{"formula": "CoV₁₂", "sg": "R-3m", "xc": "r²SCAN", "magnetisation [T]": 0.032, "spin polarisation at Fermi level [%]": 35}
{"formula": "RuNi₂Ta", "sg": "I4/mmm", "xc": "r²SCAN", "magnetisation [T]": 0.26, "spin polarisation at Fermi level [%]": -17}